Simulation summary

Within r2SCAN, Nb12O29 [No. 12] is found to have a cell volume V (Z = 2) of 1152 Å³.
HfZn2SiO6 [No. 146] was studied in SevenNet-0 (machine-learned potential), where its cell volume V (hexagonal axes, 60 atoms) equals 630.5 Å³.
CuMgP [No. 129] was studied in PET-OMAD-S (machine-learned potential), where its cell volume V equals 88.51 Å³, its number of formula units Z equals 2 and its volume per atom equals 14.75 Å³.
Within r2SCAN-L, Ga2N [No. 166] is found to have a cell volume V (hexagonal axes, Z = 6) of 228.8 Å³.
AlCu3S4 [No. 121] was studied in PBEsol, where its cell volume V (Z = 2) equals 280.2 Å³ and its volume per atom equals 17.51 Å³.
W [No. 229] was studied in r2SCAN, where its cell volume V equals 31.81 Å³, its number of atoms in the cell equals 2 and its volume per atom equals 15.90 Å³.
Sn2Ru2La2N [No. 12] was studied in r2SCAN, where its cell volume V (Z = 2) equals 305.2 Å³.
ZrTeSe [No. 156] was studied in r2SCAN+rVV10, where its cell volume V (Z = 1) equals 85.14 Å³.
Within MACE-MPA-0 (machine-learned potential), ZnMgO2 [No. 2] is found to have a cell volume V (16 atoms) of 158.6 Å³.
Within LDA, SiSn [No. 44] is found to have a cell volume V (8 atoms) of 221.1 Å³ and a volume per atom of 27.64 Å³.
Within optB86b-vdW, matlockite-type LaOCl is found to have a cell volume V of 115.6 Å³ and a number of formula units Z of 2.
Within PET-OMat-S (machine-learned potential), NbNa3S2Se2 [No. 35] is found to have a cell volume V (16 atoms) of 698.2 Å³.
Within PBEsol, BiCdBaK2Sb [No. 24] is found to have a cell volume V of 933.8 Å³ and a number of atoms in the cell of 24.
Within PBE+U, CoYRb4O5 [No. 63] is found to have a cell volume V (44 atoms) of 893.6 Å³.
AlGaMn2 [No. 123] was studied in r2SCAN, where its cell volume V (4 atoms) equals 55.88 Å³.
Within PBE, ZrSe2 [No. 225] is found to have a cell volume V of 287.4 Å³ and a number of atoms in the cell of 12.
Within r2SCAN, Pt3Rh [No. 139] is found to have a cell volume V (Z = 2) of 119.8 Å³.
Mo2FeAgO8 [No. 13] was studied in PBE+U, where its cell volume V equals 295.0 Å³, its number of formula units Z equals 2 and its volume per atom equals 12.29 Å³.
anatase-type SnO2 [I41/amd] was studied in RPBE, where its cell volume V equals 172.7 Å³ and its number of formula units Z equals 4.
BiYGd [No. 139] was studied in PBEsol, where its cell volume V (Z = 4) equals 340.2 Å³.
Within r2SCAN, BiSb3O8 [No. 5] is found to have a cell volume V (24 atoms) of 311.4 Å³.
15R-SiC [R3m] was studied in PBEsol, where its cell volume V (hexagonal axes, Z = 15) equals 309.4 Å³.
Within optB86b-vdW, Mg2N [No. 166] is found to have a cell volume V (hexagonal axes, Z = 3) of 138.7 Å³ and a volume per atom of 15.41 Å³.
AgCu2Ge [Pm] was studied in r2SCAN, where its cell volume V (8 atoms) equals 113.9 Å³.